Calculated properties

cubic perovskite CsCdF₃ (space group Pm3̄m) by r2SCAN, harmonic → ratio of the lowest phonon gap's upper edge to its lower (1 if there is no gap) by r2SCAN 1.15, zero-point energy by r2SCAN 32.2 meV per atom, vibrational entropy at 298 K by r2SCAN 175.5 J/(mol K), frequency of the octahedra's tilt (negative if imaginary) by r2SCAN 93 cm⁻¹
orthorhombic ScPtZn (space group Cmcm) by r2SCAN, harmonic → ratio of the lowest phonon gap's upper edge to its lower (1 if there is no gap) by r2SCAN 1.14, zero-point energy by r2SCAN 27.8 meV per atom, vibrational entropy at 298 K by r2SCAN 108.3 J/(mol K)
calcite-type AlBO₃ (space group R3̄c) by r2SCAN, harmonic → ratio of the lowest phonon gap's upper edge to its lower (1 if there is no gap) by r2SCAN 1.03, zero-point energy by r2SCAN 114.5 meV per atom, vibrational entropy at 298 K by r2SCAN 45.5 J/(mol K)
orthorhombic SmAlO₃ by r2SCAN, harmonic → ratio of the lowest phonon gap's upper edge to its lower (1 if there is no gap) by r2SCAN 1.11, zero-point energy by r2SCAN 73.0 meV per atom, vibrational entropy at 298 K by r2SCAN 85.0 J/(mol K)
hexagonal Nb₃Te₄ (space group P6₃/m), element: Te by r2SCAN+rVV10, harmonic → ratio of the lowest phonon gap's upper edge to its lower (1 if there is no gap) by r2SCAN 1, zero-point energy by r2SCAN 27.1 meV per atom, vibrational entropy at 298 K by r2SCAN 256.9 J/(mol K), mean frequency of Te's vibrations by r2SCAN 129 cm⁻¹, mean force constant of Te by r2SCAN 143 N/m, root-mean-square displacement of Te along one axis at 0 K by r2SCAN 0.0351 Å
AuCu3-type ScIn₃ (space group Pm3̄m) by r2SCAN, harmonic → ratio of the lowest phonon gap's upper edge to its lower (1 if there is no gap) by r2SCAN 1, zero-point energy by r2SCAN 20.9 meV per atom, vibrational entropy at 298 K by r2SCAN 170.0 J/(mol K)
CsCl-type HoHg by r2SCAN, harmonic → ratio of the lowest phonon gap's upper edge to its lower (1 if there is no gap) by r2SCAN 1, zero-point energy by r2SCAN 12.8 meV per atom, vibrational entropy at 298 K by r2SCAN 109.2 J/(mol K)
tetragonal K₂Sr(OH)₂Se·6H₂O (space group P4mm) by r2SCAN+rVV10, harmonic → ratio of the lowest phonon gap's upper edge to its lower (1 if there is no gap) by r2SCAN 1.08, zero-point energy by r2SCAN 188.8 meV per atom, vibrational entropy at 298 K by r2SCAN 429 J/(mol K)
rhombohedral LiAuCl₂ (space group R3̄m) by r2SCAN+D4, harmonic → ratio of the lowest phonon gap's upper edge to its lower (1 if there is no gap) by r2SCAN 1.14, zero-point energy by r2SCAN 33.5 meV per atom, vibrational entropy at 298 K by r2SCAN 148.4 J/(mol K), harmonic heat capacity at 298 K by r2SCAN 92.0 J/(mol K)
monoclinic KBS₂ (space group C2/c) by r2SCAN+rVV10, harmonic → ratio of the lowest phonon gap's upper edge to its lower (1 if there is no gap) by r2SCAN 1.02, zero-point energy by r2SCAN 55.2 meV per atom, vibrational entropy at 298 K by r2SCAN 107.2 J/(mol K)
hexagonal Li₂PtNbO₂ (space group P6̄m2) by r2SCAN, harmonic → ratio of the lowest phonon gap's upper edge to its lower (1 if there is no gap) by r2SCAN 1, zero-point energy by r2SCAN 63.0 meV per atom, vibrational entropy at 298 K by r2SCAN 118.2 J/(mol K)
YFe4P12 (space group Im-3) by r2SCAN, harmonic → ratio of the lowest phonon gap's upper edge to its lower (1 if there is no gap) by r2SCAN 1, zero-point energy by r2SCAN 56.5 meV per atom, vibrational entropy at 298 K by r2SCAN 330 J/(mol K)
WNiP2 (space group P63/mmc), element: Ni by r2SCAN, harmonic → ratio of the lowest phonon gap's upper edge to its lower (1 if there is no gap) by r2SCAN 1.43, zero-point energy by r2SCAN 48.1 meV per atom, vibrational entropy at 298 K by r2SCAN 96.8 J/(mol K), mean frequency of Ni's vibrations by r2SCAN 187 cm⁻¹, mean force constant of Ni by r2SCAN 132 N/m, root-mean-square displacement of Ni along one axis at 0 K by r2SCAN 0.0411 Å
rhombohedral Li₃Pd₂ (space group R3̄m) by r2SCAN, harmonic → ratio of the lowest phonon gap's upper edge to its lower (1 if there is no gap) by r2SCAN 1, zero-point energy by r2SCAN 43.8 meV per atom, vibrational entropy at 298 K by r2SCAN 136.5 J/(mol K)
LiSi8 (space group P-6m2) by r2SCAN, harmonic → ratio of the lowest phonon gap's upper edge to its lower (1 if there is no gap) by r2SCAN 1, zero-point energy by r2SCAN 56.7 meV per atom, vibrational entropy at 298 K by r2SCAN 189.0 J/(mol K)
monoclinic OsSb₂Te (space group P2₁/c), element: Sb by r2SCAN+rVV10, harmonic → ratio of the lowest phonon gap's upper edge to its lower (1 if there is no gap) by r2SCAN 1, zero-point energy by r2SCAN 28.0 meV per atom, vibrational entropy at 298 K by r2SCAN 141.6 J/(mol K), mean frequency of Sb's vibrations by r2SCAN 151 cm⁻¹, mean force constant of Sb by r2SCAN 185 N/m, root-mean-square displacement of Sb along one axis at 0 K by r2SCAN 0.0331 Å
trigonal LiSrScF₆ (space group P3̄1c) by r2SCAN, harmonic → ratio of the lowest phonon gap's upper edge to its lower (1 if there is no gap) by r2SCAN 1.02, zero-point energy by r2SCAN 49.2 meV per atom, vibrational entropy at 298 K by r2SCAN 228.6 J/(mol K)
tetragonal KRh₂P₂ (space group I4/mmm) by r2SCAN, harmonic → ratio of the lowest phonon gap's upper edge to its lower (1 if there is no gap) by r2SCAN 1.32, zero-point energy by r2SCAN 39.9 meV per atom, vibrational entropy at 298 K by r2SCAN 146.0 J/(mol K)
hexagonal Ca₂PbF₆ (space group P6̄) by r2SCAN, harmonic → ratio of the lowest phonon gap's upper edge to its lower (1 if there is no gap) by r2SCAN 1, zero-point energy by r2SCAN 40.7 meV per atom, vibrational entropy at 298 K by r2SCAN 252.9 J/(mol K), harmonic heat capacity at 298 K by r2SCAN 201.6 J/(mol K)
RbOH·2H2O (space group P4mm) by r2SCAN+rVV10, harmonic → ratio of the lowest phonon gap's upper edge to its lower (1 if there is no gap) by r2SCAN 1.16, zero-point energy by r2SCAN 194.9 meV per atom, vibrational entropy at 298 K by r2SCAN 148.5 J/(mol K)
monoclinic Li₄SiO₄ (space group Cm) by r2SCAN, harmonic → ratio of the lowest phonon gap's upper edge to its lower (1 if there is no gap) by r2SCAN 1.23, zero-point energy by r2SCAN 87.9 meV per atom, vibrational entropy at 298 K by r2SCAN 115.2 J/(mol K) [observed: Li4SiO4 (P21/m): standard entropy = 29 cal/(mol K) (298 K)]
trigonal LiCdI₃ (space group P3m1) by r2SCAN+rVV10, harmonic → ratio of the lowest phonon gap's upper edge to its lower (1 if there is no gap) by r2SCAN 1.58, zero-point energy by r2SCAN 22.1 meV per atom, vibrational entropy at 298 K by r2SCAN 241.0 J/(mol K), harmonic heat capacity at 298 K by r2SCAN 119.0 J/(mol K)
layered LiRhO₂, element: Li by r2SCAN, harmonic → ratio of the lowest phonon gap's upper edge to its lower (1 if there is no gap) by r2SCAN 1, zero-point energy by r2SCAN 66.8 meV per atom, vibrational entropy at 298 K by r2SCAN 68.4 J/(mol K), mean frequency of Li's vibrations by r2SCAN 271 cm⁻¹, mean force constant of Li by r2SCAN 33 N/m, root-mean-square displacement of Li along one axis at 0 K by r2SCAN 0.0991 Å
rock-salt ScN by r2SCAN, harmonic → ratio of the lowest phonon gap's upper edge to its lower (1 if there is no gap) by r2SCAN 1, top of the phonon spectrum by r2SCAN 673 cm⁻¹, lowest optical phonon at Γ (negative if imaginary) by r2SCAN 300 cm⁻¹, harmonic heat capacity at 298 K by r2SCAN 37.4 J/(mol K) [observed: heat capacity = 37 J/(mol K)]